Calculated properties

[DFT-PBE] CuCoS4 (space group P21/c): conventional cell volume (12 atoms) = 180.0 Å³
[vdW-DF3-opt2] Ba₂ClCsS₄Sn (space group No. 14): conventional cell volume (Z = 4) = 1095 Å³
[DFT-r2SCAN] BaCrSe₂ (space group No. 59): conventional cell volume = 221.2 Å³, number of atoms in the cell = 8, volume per atom = 27.65 Å³
[WC] ordered Na₀.₅K₀.₅Cl (space group No. 123): conventional cell volume (4 atoms) = 107.1 Å³, volume per atom = 26.78 Å³
[HSEsol] Ag₄MgSnTe₄ (space group No. 99): conventional cell volume = 264.0 Å³, number of atoms in the cell = 10
[DFT-r2SCAN] BiLa₃O₃ (space group No. 12): conventional cell volume (Z = 4) = 631.4 Å³
[DFT-HSE06] CaAg5In (space group I-4m2): conventional cell volume = 289.7 Å³, number of atoms in the cell = 14, volume per atom = 20.69 Å³
[HSE06+D3] Br₂GeLa₂ (space group No. 166): conventional cell volume (hexagonal axes) = 508.8 Å³, number of atoms in the cell = 15
[r²SCAN+U] KMnNaO₂ (space group No. 12): conventional cell volume (Z = 4) = 351.6 Å³
[DFT-r2SCAN] V₂CH₂ (space group No. 164): conventional cell volume (Z = 1) = 36.55 Å³
[PBE+D3(BJ)] indium monotelluride (InTe) (space group No. 225): conventional cell volume = 236.7 Å³, number of formula units Z = 4
[rev-vdW-DF2] simple cubic arsenic: conventional cell volume = 20.53 Å³, number of atoms in the cell = 1
[PET-OMAD-S (machine-learned potential)] PdBr2 (space group Pa-3): conventional cell volume = 258.9 Å³, number of atoms in the cell = 12
[PET-OMat-S (machine-learned potential)] Ag₄Cu₅Ru (space group No. 156): conventional cell volume (Z = 1) = 145.2 Å³
[AM05] Ag₂CaGeS₄ (space group No. 23): conventional cell volume = 341.9 Å³, number of formula units Z = 2
[DFT-r2SCAN] Ba₂CuPt₄Zn₃ (space group No. 115): conventional cell volume (Z = 1) = 202.4 Å³, volume per atom = 20.24 Å³
[DFT-r2SCAN] HgMgTe₃Zn (space group No. 44): conventional cell volume (12 atoms) = 390.1 Å³, volume per atom = 32.51 Å³
[r²SCAN+U] Co2F3 (space group R-3c): conventional cell volume (hexagonal axes, Z = 6) = 341.1 Å³
[DFT-r2SCAN] Cs₂₀Cu₈Li₂MoNb₈Te₄₀Ti (space group No. 5): conventional cell volume (160 atoms) = 6544 Å³, volume per atom = 40.90 Å³
[r²SCAN+rVV10] Ag₂Cl₆Mo (space group No. 148): conventional cell volume (hexagonal axes, Z = 3) = 612.9 Å³, volume per atom = 22.70 Å³
[SevenNet-0 (machine-learned potential)] vanadium monosulfide (VS) (space group No. 225) (remark: not the ground state): conventional cell volume (8 atoms) = 117.2 Å³
[PET-OMat-S (machine-learned potential)] CGePb₂ (space group No. 6): conventional cell volume = 184.6 Å³, number of atoms in the cell = 8, volume per atom = 23.08 Å³
[DFT (LDA)] AsGaInN (space group No. 160): conventional cell volume (hexagonal axes) = 222.0 Å³, number of formula units Z = 3, volume per atom = 18.50 Å³
[r²SCAN+U+rVV10] Cl₇TcW (space group No. 12): conventional cell volume (36 atoms) = 873.0 Å³